Calculated properties

We ran hybrid DFT (HSE06) on Hf$_6$HgBi$_2$ [P$\bar{6}$2m] and found that its formation energy is -0.2 eV per atom.